DFT results

Compound	Symmetry	Method	Remark	Result
tetragonal CaMgCd	#129	r2SCAN, for the best-conducting or the mean polarisation	-	energy of the lowest plasmon for the best-conducting or the mean polarisation 8.83 eV
monoclinic Ba$_{2}$SrTeO$_{6}$	#12	HSE06 hybrid DFT	-	calculated least direct gap 5.35 eV
AgTaO3	R-3c	r2SCAN meta-GGA	without LO-TO splitting	highest zone-center phonon 927 cm⁻¹
CsCl-type MgAu	-	TPSS	-	density of states within about 0.4 eV of the Fermi level 0.282 states/eV per atom